Calculations on BiF5Ni in C2/c with r²SCAN+U and HSE06 yield a static permittivity of 11.5.
Calculations on SiZr3O8 in P-4m2 with LAK yield a calculated band gap of 2.53 eV.
With r²SCAN+rVV10, we obtain for Mg3S2Se in P-3m1 a density of 3.25 g/cm³, an energy above competing phases of 11 meV/atom and a cohesive energy of 4.00 eV/atom.
Calculations on RbAuO2 in Cmcm with HSE06 yield a calculated band gap of 3.24 eV.
With r2SCAN, we obtain for AlGa4La5 in P4/mmm a states at the Fermi level per eV per atom of its element (La 5d) of 0.45, a states at the Fermi level per eV per atom of its element (La 4f) of 0.057, a states at the Fermi level per eV per atom of its element (Ga 4s) of 0.030, a states at the Fermi level per eV per atom of its element (Ga 4p) of 0.22 and a states at the Fermi level per eV per atom of its element (Al 3p) of 0.18.
Calculations on At6Cs2LuNa in Fm-3m with r²SCAN+rVV10 yield a calculated band gap of 3.19 eV.
Calculations on CuSe7SiTb3 in P6_3 with r2SCAN yield an electrons per atom (filled shells, Tb 5d) of 1.8, an electrons per atom (filled shells, Cu 3d) of 9.7, a band centre from the valence band top (filled shells, Cu 3d) of -1.80 eV, an electrons per atom (filled shells, Si 3p) of 2.3, an electrons per atom (filled shells, Se 4p) of 4.6 and a band centre from the valence band top (filled shells, Se 4p) of -2.65 eV.
Calculations on NTi2Zn in Cmcm with r2SCAN yield a volume of 12.7 Å³ per atom.